First-principles data

Formula, Symmetry, Functional, Remark, Magnetic moment [μB/formula unit]
Th3PoO8, "R-3m, #166", hybrid DFT (HSE06), -, 0.00
Ta2NbMoCo8, "P3m1, #156", DFT-PBE, doubtful; another spin order may be lower, 4.74
RbSi3As3, "P2/m, #10", DFT (r2SCAN), -, 0.00
Nd2CuO4, I4/mmm, r2SCAN-L, other calculations of this phase find no net moment, 5.82
Zr2TiAuN, "P4/mmm, #123", AM05, other calculations of this phase find no net moment, 0.60
RbLa2AgSe4, "R-3m, #166", r2SCAN+rVV10, -, 0.00
Ce3Pt8Au, R3m, DFT (r2SCAN), the magnetic order is undecided, 2.74
Cs2Cd3S4, C222, DFT (r2SCAN), -, 0.00
CaMnO2(OH)2, "C2/c, #15", DFT-PBE, -, 0.00
CoPd, "R-3m, #166", PW91, -, 2.11
RbCdF3 (rubidium cadmium fluoride), "I4/mcm, #140", r2SCAN+rVV10, -, 0.00
AsSe2, "P-3m1, #164", rev-vdW-DF2, -, 0.00
Na6HfO5, "I4mm, #107", hybrid DFT (HSE06), -, 0.00
Ni7Cu2, "P-62m, #189", DFT (LDA), another spin order may be lower, 3.29
Rh2FeGa, "P4/mmm, #123", DFT-PBEsol, other calculations of this phase find no net moment, 4.18
LaNi2B2, "I4/mmm, #139", DFT (r2SCAN), -, 0.00
BaSmAl4, "F-43m, #216", DFT (r2SCAN), 4f moments left out, 0.00
NaCrTiO4, P2/m, DFT (r2SCAN), -, 0.00
Bi2Se3 (bismuth selenide), "Pnnm, #58", r2SCAN+rVV10, -, 0.00
La2RhCuPb, Pmc21, DFT (r2SCAN), -, 0.00
BaCu2Mn2S4, P2/m, DFT (r2SCAN), -, 0.00
Sn2BNSe2, "P2_1, #4", r2SCAN+rVV10, -, 0.00
Zn2AsN3, "Cmc2_1, #36", hybrid DFT (HSE06), -, 0.00
Hg2WO4 (mercurous tungstate), "C2/c, #15", DFT (r2SCAN), -, 0.00
gamma′-Fe3PtN, -, DFT (r2SCAN), -, 8.73
Rb3U3VS8, R-3m, r2SCAN+rVV10, -, 10.00
CoCr3(PO4)4, "Pm, #6", r2SCAN+U, -, 5.00
AuCu3-type YTl3, -, DFT (r2SCAN), -, 0.00
VCoSi, "P-62m, #189", DFT (r2SCAN), -, 1.27
spinel mercury chromium selenide, -, MS2, -, 6.00
Mn3CoSn4, "P4/mmm, #123", DFT-PBEsol, another spin order may be lower, 9.70
V3Cu4, "I4/mmm, #139", DFT (r2SCAN), -, 0.00